Simulation summary

1. defect chalcopyrite CdAl2S4 (I-4): DFT (PBE) cell volume V (Z = 2) 325.6 Å³
2. copper tungstate (P1̄): DFT (PBE) unit cell volume (Z = 2) 142.4 Å³
3. Pt₂In₃Sn (R3m): optB88-vdW cell volume V (hexagonal axes) 420.0 Å³, number of formula units Z 3, volume per atom 23.33 Å³
4. Y₂GaRuO₆ (P2₁/c): r2SCAN meta-GGA unit-cell volume (20 atoms) 225.0 Å³
5. Y₅Pt₄ (C2/m): DFT (PBEsol) volume of the unit cell (Z = 2) 419.2 Å³
6. Hf2ZrTiTe8 (C2/m): r2SCAN+D3(BJ) volume of the conventional unit cell (24 atoms) 717.9 Å³
7. V₂Mo₃O₁₄ (P2/c): r2SCAN+U volume of the unit cell 536.2 Å³, number of atoms in the cell 38, volume per atom 14.11 Å³
8. BeCd3TeSe3 (R3m): DFT (PBEsol) cell volume (hexagonal axes, 24 atoms) 629.8 Å³
9. BaHoAgS₃ (C2/m): HSE06 hybrid DFT unit-cell volume (24 atoms) 589.4 Å³, volume per atom 24.56 Å³
10. In2Te3 (Cmc21): PET-MAD-S 1.6+D3(BJ) (machine-learned potential) unit cell volume 671.5 Å³, number of atoms in the cell 20
11. Mg3Pd2Zn (Cmmm): PET-OMAD-S (machine-learned potential) conventional cell volume (12 atoms) 191.8 Å³, volume per atom 15.98 Å³
12. silicon (C2/m): spline MEAM (force field) conventional cell volume 326.3 Å³, number of atoms in the cell 16
13. CeAu₂Ga₂ (I4/mmm): OFR2 volume of the unit cell 198.7 Å³, number of atoms in the cell 10
14. ScIn₂GaO₆ (R3): DFT (PBEsol) volume of the conventional unit cell (hexagonal axes) 350.9 Å³, number of atoms in the cell 30
15. scandium dodecaboride (Fm3̄m): BEEF-vdW cell volume (52 atoms) 406.3 Å³
16. Mo₂PtCu (Pmm2): PET-OMat-S (machine-learned potential) cell volume (Z = 1) 58.75 Å³
17. Cr3Os7C2 (P-6m2): r2SCAN meta-GGA conventional cell volume 143.5 Å³, number of formula units Z 1, volume per atom 11.96 Å³
18. Cu₄Zn₂SnGeSe₈ (C2): PET-OMAD-S (machine-learned potential) conventional cell volume 704.1 Å³, number of formula units Z 2
19. SrMnO₂ (P6₃mc): r2SCAN meta-GGA cell volume V (8 atoms) 123.9 Å³, volume per atom 15.49 Å³
20. InTaO4 (C2/m): HSE06 hybrid DFT unit-cell volume 340.4 Å³, number of formula units Z 4
21. Pd₅InSe (P4/mmm): r2SCAN meta-GGA unit cell volume 115.8 Å³, number of formula units Z 1
22. Sc3In2Te6 (C2/m): r2SCAN meta-GGA unit-cell volume (Z = 2) 693.9 Å³, volume per atom 31.54 Å³
23. BaInGe (P3m1): DFT (PBEsol) unit cell volume 91.54 Å³, number of formula units Z 1, volume per atom 30.51 Å³
24. Y₂SeO₆ (I4̄2m): HSE06 hybrid DFT conventional cell volume (18 atoms) 241.7 Å³
25. Cs3K2AuAs2 (R-3m): DFT (PBEsol) unit cell volume (hexagonal axes) 842.1 Å³, number of formula units Z 3
26. monticellite (calcium magnesium orthosilicate) (Pnma): DFT (PBEsol) conventional cell volume (28 atoms) 339.1 Å³, volume per atom 12.11 Å³
27. PtTi₇ (Fm3̄m): r2SCAN meta-GGA conventional cell volume (32 atoms) 535.6 Å³
28. AuCu (P6̄m2): EAM (force field) unit cell volume (2 atoms) 27.77 Å³
29. Sn₃SiGe₂O₁₂ (P2): MACE-MPA-0 (machine-learned potential) cell volume 295.4 Å³, number of atoms in the cell 18
30. YH₂F (P4/mmm): DFT (PBEsol) cell volume V 76.84 Å³, number of atoms in the cell 4
31. MgCd₂CuO₄ (Cmmm): r2SCAN meta-GGA unit cell volume 188.3 Å³, number of atoms in the cell 16
32. SrSn₃O₄ (Cm): vdW-DF-cx unit cell volume 278.5 Å³, number of formula units Z 2